We ran HSE06 with r2SCAN's spin-orbit shift on a LaOBr/BiTeI heterobilayer and found that its calculated bandgap of LaOBr is 5.54 eV.